First-principles data

Zr2MoC3 (space group Immm) by DFT (r2SCAN) -> volume 12.0 Å³ per atom
Rb2CuCl3F (space group Amm2) by r²SCAN+rVV10 -> volume 27.4 Å³ per atom